DFT results

EuRu4P12 (Im-3) by r2SCAN => interband contribution to ε2 at 0.5 eV 21, interband contribution to ε2 at 0.75 eV 21, interband contribution to ε2 at 1 eV 13, interband contribution to ε2 at 1.25 eV 8.0, interband contribution to ε2 at 1.5 eV 6.5, interband contribution to ε2 at 2 eV 8.5
LaAg2GaAl (No. 129) by r2SCAN => interband contribution to ε2 at 3 eV 6.7, interband contribution to ε2 at 5 eV 7.4
NbPt5Zn4 (No. 123) by r2SCAN => interband contribution to ε2 at 0.5 eV 51, interband contribution to ε2 at 0.75 eV 43, interband contribution to ε2 at 1 eV 41, interband contribution to ε2 at 1.25 eV 33, interband contribution to ε2 at 1.5 eV 23, interband contribution to ε2 at 2 eV 18
Rh4PtZn2Ga (P4/mmm) by r2SCAN => interband contribution to ε2 at 0.5 eV 62, interband contribution to ε2 at 0.75 eV 45, interband contribution to ε2 at 1 eV 49, interband contribution to ε2 at 1.25 eV 38, interband contribution to ε2 at 1.5 eV 34, interband contribution to ε2 at 2 eV 26
Mg4TaPd15 (No. 123) by r2SCAN => interband contribution to ε2 at 0.5 eV 114, interband contribution to ε2 at 0.75 eV 73, interband contribution to ε2 at 1 eV 30, interband contribution to ε2 at 1.25 eV 22, interband contribution to ε2 at 1.5 eV 23, interband contribution to ε2 at 2 eV 25
La2Ta2O5Se2 (I4/mmm) by r2SCAN => interband contribution to ε2 at 3 eV 0.72, interband contribution to ε2 at 5 eV 4.9
Sc6Ni5Cu (Cmmm) by r2SCAN => interband contribution to ε2 at 3 eV 11, interband contribution to ε2 at 5 eV 9.6
CuGeP2 (No. 122) by r2SCAN => interband contribution to ε2 at 0.5 eV 28, interband contribution to ε2 at 0.75 eV 18, interband contribution to ε2 at 1 eV 11, interband contribution to ε2 at 1.25 eV 7.4, interband contribution to ε2 at 1.5 eV 7.9, interband contribution to ε2 at 2 eV 2.2
AgAu5 (No. 123) by r2SCAN => interband contribution to ε2 at 0.5 eV 32, interband contribution to ε2 at 0.75 eV 6.8, interband contribution to ε2 at 1 eV 2.8, interband contribution to ε2 at 1.25 eV 1.4, interband contribution to ε2 at 1.5 eV 0.82, interband contribution to ε2 at 2 eV 0.47
NiAuAl4 (P4/mmm) by r2SCAN => interband contribution to ε2 at 0.5 eV 48, interband contribution to ε2 at 0.75 eV 56, interband contribution to ε2 at 1 eV 21, interband contribution to ε2 at 1.25 eV 12, interband contribution to ε2 at 1.5 eV 7.0, interband contribution to ε2 at 2 eV 3.5
La4Bi2AsSe (No. 10) by r2SCAN+rVV10 => interband contribution to ε2 at 3 eV 10, interband contribution to ε2 at 5 eV 8.8
BaSr2Cu2 (No. 127) by r2SCAN => interband contribution to ε2 at 3 eV 5.6, interband contribution to ε2 at 5 eV 2.5
Ag2AuGeSe4 (I-4) by r2SCAN+rVV10 => interband contribution to ε2 at 0.5 eV 15, interband contribution to ε2 at 0.75 eV 14, interband contribution to ε2 at 1 eV 6.1, interband contribution to ε2 at 1.25 eV 3.2, interband contribution to ε2 at 1.5 eV 2.2, interband contribution to ε2 at 2 eV 4.7
MgNiRh2 (P4/mmm) by r2SCAN => interband contribution to ε2 at 0.5 eV 102, interband contribution to ε2 at 0.75 eV 108, interband contribution to ε2 at 1 eV 65, interband contribution to ε2 at 1.25 eV 40, interband contribution to ε2 at 1.5 eV 26, interband contribution to ε2 at 2 eV 20
YPd6Sn4 (P-6m2) by r2SCAN => interband contribution to ε2 at 0.5 eV 72, interband contribution to ε2 at 0.75 eV 53, interband contribution to ε2 at 1 eV 36, interband contribution to ε2 at 1.25 eV 26, interband contribution to ε2 at 1.5 eV 19, interband contribution to ε2 at 2 eV 19
HfTaB2 (No. 38) by r2SCAN => interband contribution to ε2 at 3 eV 13, interband contribution to ε2 at 5 eV 12
Ti3TaNi2 (No. 123) by r2SCAN => interband contribution to ε2 at 0.5 eV 113, interband contribution to ε2 at 0.75 eV 70, interband contribution to ε2 at 1 eV 47, interband contribution to ε2 at 1.25 eV 36, interband contribution to ε2 at 1.5 eV 29, interband contribution to ε2 at 2 eV 15
La2Pt4AuSi3 (No. 115) by r2SCAN => interband contribution to ε2 at 3 eV 10, interband contribution to ε2 at 5 eV 8.0
ordered V3In0.5Ga0.5 (No. 200) by r2SCAN => interband contribution to ε2 at 3 eV 20, interband contribution to ε2 at 5 eV 9.0
SrRh3Sn2 (P6/mmm) by r2SCAN => interband contribution to ε2 at 3 eV 6.7, interband contribution to ε2 at 5 eV 6.2
TiIr5Al4 (P4/mmm) by r2SCAN => interband contribution to ε2 at 3 eV 14, interband contribution to ε2 at 5 eV 10
MgCu2Au2 (C2/m) by r2SCAN => interband contribution to ε2 at 0.5 eV 44, interband contribution to ε2 at 0.75 eV 30, interband contribution to ε2 at 1 eV 28, interband contribution to ε2 at 1.25 eV 17, interband contribution to ε2 at 1.5 eV 10, interband contribution to ε2 at 2 eV 4.7
FeRuIr2 (P4/mmm) by r2SCAN => interband contribution to ε2 at 3 eV 23, interband contribution to ε2 at 5 eV 7.8
FeCo2Ni (No. 123) by r2SCAN => interband contribution to ε2 at 3 eV 18, interband contribution to ε2 at 5 eV 4.8
Sc2MoC3 (No. 55) by r2SCAN => interband contribution to ε2 at 0.5 eV 39, interband contribution to ε2 at 0.75 eV 33, interband contribution to ε2 at 1 eV 30, interband contribution to ε2 at 1.25 eV 22, interband contribution to ε2 at 1.5 eV 21, interband contribution to ε2 at 2 eV 13
Ca3YMg4 (No. 123) by r2SCAN => interband contribution to ε2 at 3 eV 7.7, interband contribution to ε2 at 5 eV 2.7
YAuGa (No. 187) by r2SCAN => interband contribution to ε2 at 0.5 eV 23, interband contribution to ε2 at 0.75 eV 36, interband contribution to ε2 at 1 eV 39, interband contribution to ε2 at 1.25 eV 29, interband contribution to ε2 at 1.5 eV 17, interband contribution to ε2 at 2 eV 19
CuAg2Au (No. 129) by r2SCAN => interband contribution to ε2 at 0.5 eV 95, interband contribution to ε2 at 0.75 eV 30, interband contribution to ε2 at 1 eV 9.9, interband contribution to ε2 at 1.25 eV 4.7, interband contribution to ε2 at 1.5 eV 2.6, interband contribution to ε2 at 2 eV 2.3
SrIrGe2 (Cmcm) by r2SCAN => interband contribution to ε2 at 3 eV 9.3, interband contribution to ε2 at 5 eV 7.9
Ba2Ag4Zn3Al (No. 115) by r2SCAN => interband contribution to ε2 at 0.5 eV 91, interband contribution to ε2 at 0.75 eV 55, interband contribution to ε2 at 1 eV 40, interband contribution to ε2 at 1.25 eV 31, interband contribution to ε2 at 1.5 eV 27, interband contribution to ε2 at 2 eV 17
ordered RhGe0.5Si0.5 (No. 11) by r2SCAN => interband contribution to ε2 at 3 eV 17, interband contribution to ε2 at 5 eV 12
Y6GeAs5 (No. 12) by r2SCAN => interband contribution to ε2 at 3 eV 7.8, interband contribution to ε2 at 5 eV 9.2